CrV2TiN4 in Cmmm by r²SCAN (remark: doubtful) => volume of the unit cell (16 atoms) 146.9 Å³
ThBaTe4 in C2/m by MACE-MPA-0 (machine-learned potential) => unit cell volume 865.4 Å³, number of atoms in the cell 24
NiPd2 in I4/mmm by SevenNet-l3i5 (machine-learned potential) (remark: doubtful: it relaxed to a cell whose proportions differ from the given one's by over 8%) => volume of the conventional unit cell 83.62 Å³, number of formula units Z 2, volume per atom 13.94 Å³
W5Mo in Cmmm by EAM (force field) => unit cell volume 190.1 Å³, number of formula units Z 2
MgZnSe2 in P63mc by PBEsol => unit cell volume 199.8 Å³, number of formula units Z 2
Bi2Mg2Ca in P-3m1 by revPBE+D3 => cell volume V (5 atoms) 143.2 Å³
Zn2Pt3RuMn2 in P4/mmm by r²SCAN => unit cell volume 114.1 Å³, number of atoms in the cell 8, volume per atom 14.26 Å³
TcNiLa2O6 in P21/c by r²SCAN => cell volume V 248.2 Å³, number of formula units Z 2
CuAu-ordered Ga2AsSb by r²SCAN => volume of the conventional unit cell 102.9 Å³, number of formula units Z 1, volume per atom 25.72 Å³
SrLaI5 in C2/c by AM05 => unit-cell volume 1078 Å³, number of atoms in the cell 28
CrNi4Li3O8 in C2/m by r²SCAN => cell volume 275.5 Å³, number of atoms in the cell 32
PbMgSc2O5 in Cmcm by r²SCAN => unit cell volume (36 atoms) 440.6 Å³
Al15Mg24BiN32 in P1 by r2SCANh => volume of the unit cell (72 atoms) 791.3 Å³, volume per atom 10.99 Å³
ZrHfC2 in P4/nmm by PBE => cell volume V 102.5 Å³, number of formula units Z 2, volume per atom 12.81 Å³
W2Sc5C7 in Cmmm by r²SCAN => conventional cell volume (Z = 2) 351.1 Å³, volume per atom 12.54 Å³
Al4ZnP4S in R3m by SevenNet-0 (machine-learned potential) => conventional cell volume (hexagonal axes) 618.6 Å³, number of formula units Z 3
Rh4Ni2Hf2C in I4/mmm by r²SCAN => unit cell volume (18 atoms) 240.8 Å³
lanthanum orthoferrite (FeLaO3) by PBE+D3 => conventional cell volume 243.0 Å³, number of formula units Z 4
Na2Al2S3Se in C2 by r²SCAN => unit cell volume 373.9 Å³, number of formula units Z 2
Al2In2NAs3 in R3m by LDA => unit-cell volume (hexagonal axes) 519.9 Å³, number of formula units Z 3
α-V2Zn3O8 by r²SCAN => unit cell volume 575.6 Å³, number of formula units Z 4
CdTi5B8 in P-6m2 by r²SCAN => volume of the unit cell (14 atoms) 140.6 Å³
SrTe2 in I4/mcm by rev-vdW-DF2 => unit-cell volume 411.5 Å³, number of atoms in the cell 12
SnBeAsP in Cc by r2SCAN+rVV10 => unit-cell volume 333.1 Å³, number of atoms in the cell 16
NdCe5N6 in C2/m by r²SCAN => volume of the conventional unit cell 395.0 Å³, number of atoms in the cell 24, volume per atom 16.46 Å³
BaLaO2Br in I4mm by PBEsol => volume of the unit cell 232.3 Å³, number of atoms in the cell 10
IrLa2Ca2 in P4/mmm by r²SCAN => unit cell volume 185.3 Å³, number of atoms in the cell 5
HfMgCu2Se4 in Pm by r²SCAN => volume of the conventional unit cell (8 atoms) 167.2 Å³
Ir3RuNi2Sc6 in C2/m by PBEsol (remark: doubtful: it relaxed to a cell whose proportions differ from the given one's by over 8%) => unit cell volume 381.1 Å³, number of atoms in the cell 24
tetragonal perovskite TiPbO3 by PET-OMAD-S (machine-learned potential) => cell volume (5 atoms) 63.17 Å³
GaCdSbS in R3m by HSE06 => volume of the conventional unit cell (hexagonal axes) 327.3 Å³, number of atoms in the cell 12, volume per atom 27.28 Å³
CaBe2P2O8 in P21/c by r²SCAN => unit cell volume (52 atoms) 568.9 Å³, volume per atom 10.94 Å³